Calculated properties

1. AuCa2Ge (Fm-3m, No. 225): r²SCAN conventional cell volume (Z = 4) 376.6 Å³
2. Cd2STe (P-4m2, No. 115): Stillinger-Weber (force field) conventional cell volume 116.5 Å³, number of formula units Z 1
3. Br5CsIPdRb (Imm2, No. 44): PBEsol conventional cell volume 591.3 Å³, number of formula units Z 2
4. Au9N10PdTa12 (Pm, No. 6): r²SCAN conventional cell volume 424.3 Å³, number of formula units Z 1
5. HgS4TeZn4 (R3m, No. 160): r2SCAN+rVV10 conventional cell volume (hexagonal axes, 30 atoms) 665.8 Å³
6. AuCsO2 (C2/m, No. 12): optB86b-vdW conventional cell volume 162.2 Å³, number of atoms in the cell 8
7. CuNi (C2, No. 5): SevenNet-0 (machine-learned potential) conventional cell volume 180.2 Å³, number of formula units Z 8
8. CsNaFe4As4 (P4/mmm): r²SCAN conventional cell volume (10 atoms) 218.1 Å³, volume per atom 21.81 Å³
9. Co3IrPd (P2/m, No. 10): PBEsol conventional cell volume (10 atoms) 122.5 Å³, volume per atom 12.25 Å³
10. AgI6Na (P-1, No. 2): r2SCAN+SOC conventional cell volume 359.9 Å³, number of formula units Z 1
11. Pd3Ti2 (Cmcm, No. 63): EAM (force field) conventional cell volume 326.1 Å³, number of formula units Z 4
12. AcBRh3 (Pm-3m, No. 221): r2SCAN+rVV10 conventional cell volume 79.75 Å³, number of formula units Z 1
13. Cd5Se4Te (R3m, No. 160): r²SCAN conventional cell volume (hexagonal axes) 903.5 Å³, number of atoms in the cell 30
14. HgLi2S2Se2Si (Fmm2, No. 42): revTPSS conventional cell volume 718.5 Å³, number of atoms in the cell 32
15. B4Co4HfMg2 (I4/mmm, No. 139): r²SCAN conventional cell volume (Z = 2) 237.6 Å³, volume per atom 10.80 Å³
16. defect chalcopyrite mercury gallium selenide: optB86b-vdW conventional cell volume 363.0 Å³, number of formula units Z 2
17. Mg2Ni3Si (R-3m, No. 166): PBEsol conventional cell volume (hexagonal axes, Z = 3) 231.6 Å³, volume per atom 12.87 Å³
18. CuHfRbTe3 (Cmcm, No. 63): r2SCAN+rVV10 conventional cell volume (Z = 4) 722.4 Å³, volume per atom 30.10 Å³
19. Pb2SrTe3 (P-3m1, No. 164): PBEsol conventional cell volume 207.2 Å³, number of atoms in the cell 6
20. Nb9Sc (P4/m, No. 83): r²SCAN conventional cell volume 185.8 Å³, number of atoms in the cell 10, volume per atom 18.58 Å³
21. cubic TiS2 (Fd-3m): GFN1-xTB (tight binding) conventional cell volume (48 atoms) 900.2 Å³
22. Ba2P2O7 (C2/m): r²SCAN conventional cell volume 365.6 Å³, number of atoms in the cell 22
23. GeNi10Sn (C2/m, No. 12): r²SCAN conventional cell volume 274.0 Å³, number of formula units Z 2, volume per atom 11.42 Å³
24. Ba2O8SrV2 (R-3m, No. 166): PBE conventional cell volume (hexagonal axes) 617.8 Å³, number of atoms in the cell 39